CaMgNb2B8 (space group Immm) by LDA (remark: doubtful: it includes the strain energy of another functional's geometry) -> energy of formation -0.55 eV/atom
Mg3Pd4As (space group R-3m) by r²SCAN (remark: metallic, and in good metals electrons carry most of the heat) -> bulk over shear modulus 3.91, longitudinal sound speed 4.47 km/s, transverse sound speed 1.95 km/s, mean sound speed 2.21 km/s, Debye temperature 263 K, minimum lattice thermal conductivity 0.75 W/(m K)
KBiMgF6 (space group P-31c) by r²SCAN -> nearest neighbours (Mg–F) 2.00 Å, nearest neighbours (Bi–F) 2.27 Å, nearest neighbours (K–F) 2.67 Å
MgZn3O4 (space group Pmn21), Zn vacancy, site 2a at 0 0.83 0.5 by r²SCAN with HSE06 band edges -> zero phonon line (electron capture at charge -1) 1.31 eV, relaxation energy (electron capture at charge -1) 0.67 eV, mean phonon energy (electron capture at charge -1) 54 meV, lower bound on the Huang Rhys factor (electron capture at charge -1) 12.3, classical barrier to nonradiative capture (electron capture at charge -1) 0.15 eV, emission peak if radiative (electron capture at charge -1) 0.64 eV
La2H4Se (space group R-3m) by r²SCAN -> mean electron mass 1.10 m_e
TiSeF8 (space group P21/c) by r²SCAN+rVV10 -> density 3.57 g/cm³, energy above competing phases -25 meV/atom, cohesive energy 4.24 eV/atom
Bi₂AuNi (space group P3̄m1, #164) by r²SCAN -> permittivity at 633 nm (ε1) -8.3, permittivity at 633 nm (ε2) 25
LaTeBr (space group Pnma, #62) by r²SCAN+rVV10 shifted to the HSE06 gap -> refractive index at long wavelengths 2.76, electronic permittivity 7.62, refractive index at 589 nm 3.14, birefringence at long wavelengths 0.101, birefringence at 589 nm 0.228, onset of direct absorption at 1 per μm 2.23 eV
hexagonal TaB₂(0001) grown on rhombohedral Sr₃P₂O₈(0001) by r²SCAN+rVV10 (remark: this method failed a lab check: work of separation) -> work of separation 0.54 J/m²
NiTeSe2 (space group R-3m) by r²SCAN -> shear modulus 10.3 GPa, Young's modulus 29.6 GPa, Poisson ratio 0.43, density 6.31 g/cm³, hydrostatic bulk modulus 67.8 GPa, universal anisotropy index 11
CoScC₂ (space group P4/nmm, #129) by r²SCAN (remark: metallic, and in good metals electrons carry most of the heat) -> electronic thermal conductivity by Wiedemann Franz at 300 K 64 W/(m K), bulk over shear modulus 1.88, longitudinal sound speed 8.33 km/s, transverse sound speed 4.65 km/s, mean sound speed 5.17 km/s, Debye temperature 715 K, minimum lattice thermal conductivity 2.1 W/(m K)
Zn₃PtSr₂Ge₄ (space group P4̄m2, #115) by r²SCAN -> density 7.09 g/cm³